First-principles data

At the r2SCAN level, Pr2 Rh5 Sn4 (Fmmm, No. 69) shows a cell volume of 938.1 Å³, a number of atoms in the cell of 44 and a volume per atom of 21.32 Å³.

According to PET-OMat-S (machine-learned potential), Au4 V1 (I4/m, No. 87) (remark: not the ground state) has a cell volume (10 atoms) of 171.3 Å³.

According to PBE, orthorhombic tridymite (SiO2) (C2221) has a cell volume of 376.7 Å³ and a number of formula units Z of 8.

At the LDA level, molybdenum disilicide (MoSi2) (Cmcm, No. 63) shows a cell volume of 160.1 Å³ and a number of formula units Z of 4.

According to AM05, aluminum monoxycarbide (Al2CO) (P-6m2, No. 187) has a cell volume (Z = 1) of 41.99 Å³.

According to CHGNet 0.3.0 (machine-learned potential), TiCo6Ge6 (P6/mmm) has a cell volume of 168.8 Å³ and a number of formula units Z of 1.

At the r2SCAN+SOC level, Al1 Cu1 Ga2 Ge2 Sc3 (Amm2, No. 38) shows a cell volume (18 atoms) of 308.2 Å³.

At the r2SCANh level, CaGe2O5 (Pbam) shows a cell volume of 344.0 Å³ and a number of formula units Z of 4.

At the PBEsol level, Zr2WTi2C5 (R-3m) shows a cell volume (hexagonal axes) of 662.3 Å³, a number of formula units Z of 6 and a volume per atom of 11.04 Å³.

According to PBEsol+D3(BJ)-ATM, Ba2 P1 (Fd-3m, No. 227) has a cell volume (Z = 16) of 2125 Å³.

According to PBE+D3(BJ), S1 Se1 Zr1 (P3m1, No. 156) has a cell volume (Z = 1) of 69.25 Å³.

According to r2SCAN+rVV10, Os3 Se4 Te2 (Pbca, No. 61) has a cell volume (36 atoms) of 691.9 Å³.

At the r2SCAN level, MgHg2S3 (Cc) shows a cell volume of 596.4 Å³ and a number of atoms in the cell of 24.

At the rev-vdW-DF2 level, B1 Ga1 N1 P1 (P3m1, No. 156) shows a cell volume of 53.28 Å³ and a number of atoms in the cell of 4.

At the r2SCAN level, Al1 Ga4 Mg2 (I4/mmm, No. 139) shows a cell volume of 523.6 Å³ and a number of atoms in the cell of 28.

At the r2SCAN level, Cl6 Co1 Rb2 Zn1 (P-3m1, No. 164) shows a cell volume (10 atoms) of 254.3 Å³.